DFT results

Compound, Space group, System, Theory, Surface ionization energy [eV]
Gd11Y5O24, C2, "(001) surface, ending in GdO3 over GdY, from the bulk band edges", DFT (r2SCAN), 4.82
CaMnTeO6, P312, "(11-21) surface, ending in half a plane of O over half a plane of CaO2, half a plane of O and MnTe, from the bulk band edges", r²SCAN+U, 7.87
Cu2ZnGeTeS3, Cm, "(20-1) face, top layer Cu2TeS, then Zn, from the bulk band edges", hybrid DFT (HSE06), 5.67
ZrSnF6, P2/c, "(011) face, top layer F (out of ZrF), then F, F, Zr (out of ZrF) and SnF, from the bulk band edges", r²SCAN+rVV10, 7.93
Li4Ca2MgSi2N6, C2/m, "(001) face, top layer Li2Si, then N, from the bulk band edges", hybrid DFT (HSE06), 4.07
Ca5Ge3O11, P-1, "(001) surface, ending in half a plane of Ca over O, from the bulk band edges", hybrid DFT (HSE06), 4.76
In2Ti2O7, C2/m, "(010) surface, ending in In over 2 O, from the bulk band edges", hybrid DFT (HSE06), 8.03
LiInSnO4, Imma, (110) face, DFT (r2SCAN), 6.37
orthorhombic BaSi2, Pnma, "(010) face, top layer Si, then Ba2Si2, from the bulk band edges", DFT (r2SCAN), 3.96
BiIn2IrO8, Cmmm, "(010) face, top layer 2 O, then BiIn2IrO4, from the bulk band edges", hybrid DFT (HSE06), 7.78
Zn4B6O12Te, I-43m, "(100) face, top layer half a layer of B, then 2 Zn, from the bulk band edges", DFT (r2SCAN), 7.78
AgCoF3, R-3c, "(11-20) face, top layer 2 F, then F, from the bulk band edges", hybrid DFT (HSE06), 7.03
α-BaSn(PO4)2, -, "(11-2) face, top layer O, then O and 2 O, from the bulk band edges", DFT (r2SCAN), 7.97
CdSbS2Br, C2/m, "(001) face, top layer S, then Sb, from the bulk band edges", DFT (r2SCAN), 5.71
ZnTaO3, P-1, "(102) face, top layer O, then O and Zn, from the bulk band edges", hybrid DFT (HSE06), 6.14
LiSr2ReN4, P21/m, "(10-1) surface, ending in Li over Sr, from the bulk band edges", hybrid DFT (HSE06), 3.50
cubic Mg2Ge, -, (111) face, DFT (r2SCAN), 3.32
Zn3WN4, Pmn2_1, "(001) face, top layer N, then Zn3W, from the bulk band edges", DFT (r2SCAN), 7.74
In2S2Se, R-3m, "sheet, 1 layer", r²SCAN+D4, 6.87
CsVO2(SeO3), P21, "(001) surface, ending in O over Se and Cs, from the bulk band edges", DFT (r2SCAN), 6.45
ScTaO4, Pmn21, "(100) surface, 7.8 Å film", DFT (r2SCAN), 7.71
Ba2TiS4, P2_1/m, "(001) face, top layer Ba, then S, from the bulk band edges", r²SCAN+rVV10, 4.64
TlHgAsS3, Cmce, "(110) face, top layer Tl, then S and 2 S, from the bulk band edges", r²SCAN+rVV10, 5.55
BiCd2O2(AsO4), Cmc2_1, "(130) face, top layer CdO, then O, from the bulk band edges", hybrid DFT (HSE06), 6.82